CaBeTiPb2 (P4/nmm)
functional: DFT (PBEsol)
remark: another spin order may be lower
M$_{tot}$ per f.u.: 1.29 μB

SbBr$_2$F (Cm, No. 8)
functional: r2SCAN+D4
M$_{tot}$ per f.u.: 0.00 μB